Computed values

monoclinic KCO3 (potassium peroxodicarbonate) (P21/c) / HSE06 / calculated band gap: 6.50 eV
face-centered cubic titanium, biaxial ε_∥ = +0.8%, (111) plane / PBE / resistivity times mean free path, ρλ (in the basal plane): 5.525 10⁻¹⁶ Ω m² / resistivity times mean free path, ρλ (along c): 5.742 10⁻¹⁶ Ω m² / energy relative to the unstrained cell: 1.581 meV/atom / mean in-plane stress, positive in tension: 1.576 GPa
tetragonal TiPt8 intermetallic (I4/mmm) / PBEsol with the coupling to phonons / Sommerfeld coefficient γ: 27.28 mJ/(mol K²)
cubic copper nickel silicide (CuNi2Si) (Fm-3m) / r2SCAN / density of states within about 0.2 eV of the Fermi level: 0.494 states/eV per atom / mean Fermi velocity: 6.348 10⁵ m/s